- HfNb₄C₄ (space group I4/m, tetragonal): DFT (r2SCAN) bulk modulus 236 GPa
- CuFe(PO₄)₂ (space group R3, rhombohedral): r²SCAN+U bulk modulus 133 GPa
- SrCuMn2Se4 (space group Cmcm): DFT (r2SCAN) bulk modulus 59 GPa
- La₅B₂N₆ (space group C2/m, monoclinic): DFT (r2SCAN) bulk modulus 135 GPa
- Y₅Pt₂O₁₂ (space group C2/m, monoclinic): DFT (r2SCAN) bulk modulus 161 GPa
- CaBeO2 (space group I-42d): DFT (r2SCAN) bulk modulus 137 GPa
- RbKMgSiTe₂Se₂ (space group Cmm2, orthorhombic): r²SCAN+rVV10 bulk modulus 23 GPa
- Ag₅BiS₄ (space group Pmmn, orthorhombic): DFT (r2SCAN) bulk modulus 34 GPa
- V₄CrOs (space group P3m1, trigonal): DFT (r2SCAN) bulk modulus 220 GPa
- TiSi (space group Cmmm): DFT-PBEsol bulk modulus 145 GPa
- BaV8O16 (space group P-1): r²SCAN+U bulk modulus 143 GPa
- Sr₂ZnIn (space group Fm3̄m, cubic): DFT (r2SCAN) bulk modulus 30 GPa